We ran HSE06 hybrid DFT on ordered In0.25Ga0.5Al0.25As [Amm2] and found that its mean interatomic distance between gallium and its 4 nearest neighbouring atoms is 2.478 Å. We ran r2SCAN meta-GGA on CaAu [Pnma] and found that its reflectivity at 450 nm is 37 %, its reflectivity at 550 nm is 48 %, its reflectivity at 633 nm is 66 % and its reflectivity at 650 nm is 67 %. We ran r2SCAN+rVV10 on a TaN (100) [Fm-3m]/ZrO2 (111) [Fm-3m] junction (remark: this method failed a lab check: work of separation) and found that its ideal work of separation is 1.71 J/m2. When Ba3Ge4 [Cmcm] is calculated with r2SCAN meta-GGA, the formation energy from the elements is -0.6 eV atom⁻¹. We ran r2SCAN+SOC on CuAl2-type NiTa2 ((001) biaxial strain, ε = -3%) and found that its density of electronic states g(E) within roughly 0.2 eV on either side of the Fermi level is 0.952 states/eV per atom, its E_strain is 42.09 meV atom⁻¹ and its average in-plane stress (σ_xx + σ_yy)/2 (tensile > 0) is -14.78 GPa. When CaSiF6·2H2O [P21/c] is calculated with r2SCAN meta-GGA, the EFG tensor eigenvalue V_zz for Ca is -1.24 ×10²¹ V/m², the Ca-site field-gradient asymmetry parameter is 0.73, the Ca NQCC (absolute value) is 1.22 MHz, the highest ν_NQR(Ca) is 0.247 MHz, the EFG tensor eigenvalue V_zz for Si is 0.43 ×10²¹ V/m² and the Si-site field-gradient asymmetry parameter is 0.57. We ran r2SCAN+U on Sr3CoTa2O9 [P-3m1] and found that its Co 3d electron count per atom (filled states) is 7.2, its centre of gravity of the occupied Co 3d states with respect to the top of the valence band is -2.41 eV, its Ta 5d electron count per atom (filled states) is 2.4, its centre of gravity of the occupied Ta 5d states with respect to the top of the valence band is -4.71 eV, its O 2p electron count per atom (filled states) is 5.1 and its centre of gravity of the occupied O 2p states with respect to the top of the valence band is -3.23 eV. We ran r2SCAN meta-GGA on InSbS [P21/m] and found that its harmonic mean of the directional hole effective masses is 0.643 m0. We ran r2SCAN meta-GGA on amorphous CoNiTa alloy (atomic ratio Co:Ni:Ta = 70:19:11) (remark: a learned potential made the glass) and found that its mass density is 10.318 g/cc, its mean coordination is 12.475, its mean nearest-neighbour bond distance is 2.546 Å and its formation energy E_f is 0.064 eV atom⁻¹. When BeHgZn2S4 [R3m] (+1.5% uniaxial strain along [1-100]) is calculated with r2SCAN meta-GGA, the a is 3.821 Å, the c-axis lattice parameter is 37.94 Å, the ρ is 4.918 g/cc, the average nearest-neighbor distance is 2.266 Å, the shortest S–neighbor distance in the first coordination shell is 2.078 Å and the longest S–X distance (X = first-shell neighbor) is 2.529 Å. When GaCuI2Br2 [P1] is calculated with r2SCAN+rVV10, the Ga NQCC (absolute value) is 2.23 MHz and the highest ν_NQR(Ga) is 1.17 MHz. We ran HSE06 hybrid DFT on substitutional gallium on the germanium site (Ga(Ge)) (next to 2 Ge, 4 Hf and 3 Zr) in ordered Hf0.5Zr0.5Ge [Pmc2_1] (substitution level 1/16) (remark: doubtful: it includes the strain energy of another functional's geometry) and found that its substitution energy E_sub is 0.0 eV. We ran r2SCAN with spin–orbit coupling on conduction electrons in W3Sc2Ba6O18 [R-3m] and found that its thermoelectric power (TEP) at 600 K with doping of 1e+18 per cubic centimetre is -764 uV/K, its thermoelectric power (TEP) at 600 K with doping of 1e+19 per cubic centimetre is -566 uV/K, its thermoelectric power (TEP) at 600 K with doping of 1e+20 per cubic centimetre is -367 uV/K and its thermoelectric power (TEP) at 600 K with doping of 1e+21 per cubic centimetre is -163 uV/K. When substitutional tin on the indium site (Sn(In)) in RhInSr3O6 [R-3c] (under the most favorable growth conditions for the defect) is calculated with r2SCAN with HSE06 band edges, the defect formation energy of the +1 charge state for E_F at the valence band edge is -1.19 eV, the defect formation energy of the 0 charge state for E_F at the valence band edge is 1.10 eV and the defect formation energy of the -1 charge state for E_F at the valence band edge is 4.13 eV. When Y4NSeS2 [P2/m] is calculated with r2SCAN meta-GGA, the unscreened free-carrier plasma energy ħω_p is 3.41 eV, the minimum principal-axis bare plasma energy ħω_p,min is 2.66 eV, the lowest plasmon energy ħω_pl is 2.55 eV, the optical transparency window width ΔE above the plasmon is 0.00 eV, the LSPR quality factor −ε′/ε″ (λ = 633 nm) is 0.47 and the total solar absorptance of an opaque surface is 49 %. When InCrS2 [Cm] is calculated with r2SCAN meta-GGA, the effective mass of holes in a direction inclined at 25° to [10−1] is 1.7 m0, the m_h* (∥ b) is 2.2 m0 and the effective mass of holes in a direction inclined at 26° to [101] is 4.1 m0. When Ag2PtPd3S6 [P-3m1] is calculated with MACE-MPA-0 (machine-learned potential), the energy of mixing ΔE_mix (reference states: Pd2AgS3 and Pt2AgS3, both in space group P-3m1) is -11.87 meV atom⁻¹. When chromium(III) metaphosphate [P-6c2] is calculated with r2SCAN+U, the energy above the ground-state hull is 19 meV atom⁻¹ and the ρ is 2.72 g/cc. We ran r2SCAN+U+rVV10 on FeTl3Cl5 [I422] and found that its mean atoms-in-molecules (AIM) charge on Tl is 0.76 e, its mean atoms-in-molecules (AIM) charge on Fe is 1.30 e and its mean atoms-in-molecules (AIM) charge on Cl is -0.72 e. When a complex of substitutional carbon on the nitrogen site and substitutional aluminum on the boron site (C(N)–Al(B)) in h-boron nitride is calculated with PBE0, the (1+/0) CTL above the VBM is 1.21 eV and the (0/1-) CTL above the VBM is 2.94 eV. We ran HSE06 hybrid DFT on delafossite AgInO2 [R-3m] (-2% uniaxial strain along [11-20]) and found that its calculated E_g is 1.6 eV. In experiments on unstrained AgInO2 (α, delafossite, R-3m), the band gap is 1.92 eV. When the GaCoMn (110) surface [I4mm] (4.2 Å thick layer) is calculated with PBEsol+DMFT, the largest persistent d-electron local moment in the paramagnet is 3.424 μ_B and the largest instantaneous d-electron local moment is 3.608 μ_B. We ran r2SCAN shifted to the HSE06 gap on Na4Ag2AsP [Amm2] and found that its a-axis refractive index at 589 nm is 3.19, its n_b(589 nm) is 3.05 and its index of refraction along c at a wavelength of 589 nm is 4.15. We ran HSE06 hybrid DFT on B4AsP3 [Pmn2_1] and found that its calculated E_g is 1.7 eV.